First-principles data

[hybrid DFT (HSE06)] AuOF [R-3], F on O's site: (+1/0) thermodynamic transition level above the valence band edge = 2.00 eV, (+1/0) thermodynamic transition level below the conduction band edge = 1.23 eV, (0/-1) thermodynamic transition level above the valence band edge = 3.21 eV, (0/-1) thermodynamic transition level below the conduction band edge = 0.02 eV
[DFT (r2SCAN)] Ba2AlRuO6 [Fm-3m, no. 225]: E_hull = 28 meV atom⁻¹, E_coh = 5.63 eV per atom, D_calc = 6.73 g/cm3